[r²SCAN+rVV10] a-Si-Al-O-N (cation ratio Si:Al = 79:21, N/(N+O) = 0.21) (remark: a learned potential made the glass): phonon contribution to the entropy at 300 K = 1.53 k_B per atom, zero-point energy (ZPE) = 104 meV atom⁻¹
[PBEsol+DMFT] TiZn5Sb in P4/mmm, No. 123: Sommerfeld coefficient = 12.712 mJ/(mol K²)
[r²SCAN] Pt13In9 intermetallic: relative formation volume ΔVf/V_elements = -10.6 %, enthalpy of formation from the elements = -1122 kJ/mol, energy above the convex hull of competing phases = 117 kJ/mol
[r²SCAN] V2S3 in C2/c, No. 15: energy above the convex hull = 28 meV atom⁻¹, cohesion energy = 4.85 eV/atom, DOS at the Fermi level = 0.39 per eV per atom, band-structure Sommerfeld coefficient γ_band = 4.55 mJ/(mol K²), density = 3.83 g/cm³; vs measured: V2S3 (phase not stated): density 4.72 g/cm³ (294 K)
[r²SCAN] La2Pd6Sn in P-3m1, No. 164: energy above the convex hull = 53 meV atom⁻¹, cohesion energy = 4.76 eV/atom, DOS at the Fermi level = 0.69 per eV per atom, band-structure Sommerfeld coefficient γ_band = 14.67 mJ/(mol K²), density = 9.54 g/cm³, formation enthalpy with spin-orbit coupling = -0.787 eV/atom
[r²SCAN] Ce2AlGe6 in C2/m, No. 12: energy above the convex hull = 0.0 meV atom⁻¹, cohesion energy = 4.36 eV/atom, DOS at the Fermi level = 0.38 per eV per atom, band-structure Sommerfeld coefficient γ_band = 8.10 mJ/(mol K²), density = 6.41 g/cm³
[r²SCAN+rVV10] Sr3AlP3 in Cmce: CV,m at 50 K = 49.0 J/(mol K), CV,m at 100 K = 102.9 J/(mol K), CV,m at 200 K = 147.0 J/(mol K), CV,m at 298 K = 160.3 J/(mol K), CV,m at 600 K = 170.8 J/(mol K), CV,m at 1000 K = 172.9 J/(mol K)
[r²SCAN] Pd4Ag3Bi2 in P-3m1: energy above the convex hull = 47 meV atom⁻¹, cohesion energy = 3.43 eV/atom, DOS at the Fermi level = 0.34 per eV per atom, band-structure Sommerfeld coefficient γ_band = 7.11 mJ/(mol K²), density = 11.88 g/cm³, formation enthalpy with spin-orbit coupling = -0.094 eV/atom